Computed values

formula	space group	case	theory	193 nm extinction ratio as a wire-grid polarizer [dB]	wire grid polarizer transmission (193 nm) [%]
cubic BiNiTe	P2<sub>1</sub>3	-	Meep, on r2SCAN+rVV10	14.7	27
tetragonal Gd<sub>2</sub>Y<sub>2</sub>HO<sub>4</sub>TeF	I-4m2	gap: HSE06, wavelength: 193, period: 100, width: 30, height: 150	Meep, on r2SCAN with the gap of HSE06	36.9	27
orthorhombic BaAu<sub>3</sub>Cd<sub>2</sub>	Cmcm	-	Meep, on r2SCAN	6.1	19
pilsenite (Bi<sub>4</sub>Te<sub>3</sub>)	-	gap: HSE06, wavelength: 193, period: 100, width: 30, height: 150	Meep, on r2SCAN	13.8	25